First-principles data

At the DFT (r2SCAN) level, calcite-type AlBO₃ shows a unit cell volume (hexagonal axes, 30 atoms) of 237.0 Å³.

At the DFT (LDA) level, MgTl₂SiSe₄ (space group No. 121) shows a unit cell volume (16 atoms) of 391.4 Å³ and a volume per atom of 24.46 Å³.

At the PBEsol+SOC level, Ti₃CN₂ (space group No. 164) shows a unit cell volume (Z = 1) of 56.94 Å³.

According to DFT (r2SCAN), SrPo (space group No. 225) has a unit cell volume (Z = 4) of 322.5 Å³.

According to DFT (LDA), MgCNi₃ (space group No. 221) has a unit cell volume (5 atoms) of 52.20 Å³ and a volume per atom of 10.44 Å³.

At the r²SCAN+rVV10 level, HgCd₂Te₃ (space group No. 119) shows a unit cell volume (12 atoms) of 415.7 Å³.

According to DFT-PBEsol, MgSc₂SeS₂Te (space group No. 1) has a unit cell volume (7 atoms) of 200.1 Å³.

According to DFT-PBE, MnCoRhSi (space group No. 216) has a unit cell volume of 198.1 Å³ and a number of atoms in the cell of 16.

According to DFT-PBEsol, Zr₆FeBi₂ (space group No. 189) has a unit cell volume of 192.4 Å³ and a number of atoms in the cell of 9.

At the MACE-MPA-0 (machine-learned potential) level, HfTi₂N₃ (space group No. 164) shows a unit cell volume of 61.95 Å³ and a number of atoms in the cell of 6.

According to r²SCAN+rVV10, BaHfSe₃ (space group No. 36) has a unit cell volume of 559.8 Å³, a number of atoms in the cell of 20 and a volume per atom of 27.99 Å³.

According to DFT-PBEsol, HfSn (space group No. 198) has a unit cell volume of 175.3 Å³ and a number of formula units Z of 4.

At the DFT (r2SCAN) level, Cu₂Mg(PO₄)₂ (space group No. 1) shows a unit cell volume (Z = 1) of 142.3 Å³.

According to r²SCAN+SOC, V₅Mo (space group No. 164) has a unit cell volume (Z = 1) of 81.68 Å³ and a volume per atom of 13.61 Å³.

At the DFT (r2SCAN) level, Li₃Y₂BiSe₆ (space group No. 12) shows a unit cell volume of 566.6 Å³, a number of atoms in the cell of 24 and a volume per atom of 23.61 Å³.

At the PBE+rVV10L level, Cd2SeTe (space group P3m1) shows a unit cell volume (4 atoms) of 129.2 Å³ and a volume per atom of 32.31 Å³.

At the DFT (r2SCAN) level, Ta₆MoFe (space group No. 139) shows a unit cell volume of 268.8 Å³ and a number of formula units Z of 2.

According to DFT (r2SCAN), zinc-blende CdS (space group F-43m) has a unit cell volume of 202.5 Å³, a number of formula units Z of 4 and a volume per atom of 25.31 Å³.

According to DFT (LDA), ordered Sn₀.₆Si₀.₃Ge₀.₁ (space group No. 160) has a unit cell volume (hexagonal axes, 30 atoms) of 824.2 Å³.

According to DFT-PBEsol, ZrMn6Sn6 (space group P6/mmm) has a unit cell volume of 216.5 Å³ and a number of formula units Z of 1.

At the DFT-PBEsol level, MoCo₃Si₄ (space group No. 146) shows a unit cell volume (hexagonal axes, 24 atoms) of 280.8 Å³ and a volume per atom of 11.70 Å³.

At the PET-OMat-S (machine-learned potential) level, Ta4RuFe3 (space group P4/mmm) shows a unit cell volume (Z = 1) of 119.0 Å³.

According to PET-OMAD-S (machine-learned potential), ordered SiSe₀.₅S₁.₅ (space group No. 5) has a unit cell volume of 273.1 Å³, a number of atoms in the cell of 12 and a volume per atom of 22.76 Å³.

At the PET-OMAD-S (machine-learned potential) level, Ta₃VSe₁₀ (space group No. 38) shows a unit cell volume of 887.8 Å³ and a number of atoms in the cell of 28.

At the DFT-PBEsol level, Cs₂HgSe (space group No. 225) shows a unit cell volume (16 atoms) of 604.3 Å³ and a volume per atom of 37.77 Å³.

At the DFT-PBEsol level, ordered In₀.₂₅Ga₀.₂₅Al₀.₅As₀.₂₅P₀.₅Sb₀.₂₅ (space group No. 6) shows a unit cell volume (16 atoms) of 387.5 Å³.

At the DFT-PBEsol level, Y₃InO (space group No. 221) shows a unit cell volume (5 atoms) of 105.1 Å³ and a volume per atom of 21.01 Å³.

According to r²SCAN+U, PbFePuO5 (space group C2/c) has a unit cell volume (32 atoms) of 496.6 Å³.

At the SevenNet-l3i5 (machine-learned potential) level, Ga₄GeO₄ (space group No. 82) shows a unit cell volume of 299.8 Å³ and a number of formula units Z of 2.

According to DFT-PBEsol, Rb₂KCu₃As₂ (space group No. 166) has a unit cell volume (hexagonal axes) of 618.0 Å³ and a number of atoms in the cell of 24.

At the DFT-PBEsol level, Pt₁₀InSn (space group No. 12) shows a unit cell volume of 376.5 Å³ and a number of formula units Z of 2.

According to PET-OMAD-S+D3(BJ) (machine-learned potential), ordered In₀.₅Ga₀.₅Se₀.₅Te₀.₅ (space group No. 160) has a unit cell volume (hexagonal axes, 12 atoms) of 327.5 Å³ and a volume per atom of 27.29 Å³.